Formula	Space group	Method	Result
Rb₂KVF₆	C2/m	r2SCAN+U	other spins edge below the valence band top 3.59 eV; other spins edge above the conduction band bottom 1.24 eV
NbV₅Cr₆	Immm	DFT (r2SCAN)	electrons per atom (filled shells, Nb 4d) 4.4; band centre from the Fermi level (filled shells, Nb 4d) -2.28 eV; electrons per atom (filled shells, V 3d) 3.9; band centre from the Fermi level (filled shells, V 3d) -1.54 eV; electrons per atom (filled shells, Cr 3d) 5.2; band centre from the Fermi level (filled shells, Cr 3d) -1.63 eV